monoclinic Rb2TlInO4 (rubidium thallium indium oxide) [P2/m] by r2SCAN+D4 => cell volume 128.3 Å³, number of atoms in the cell 8, volume per atom 16.04 Å³
tetragonal intermetallic NiCu2Al6 [I4/mmm] by r2SCAN => cell volume V (18 atoms) 277.4 Å³
perovskite NaVF3 by r2SCAN+U+rVV10 => unit cell volume 239.6 Å³, number of atoms in the cell 20, volume per atom 11.98 Å³
tetragonal intermetallic Ca2MgAu2 [P4/mbm] by r2SCAN => cell volume V 244.9 Å³, number of atoms in the cell 10, volume per atom 24.49 Å³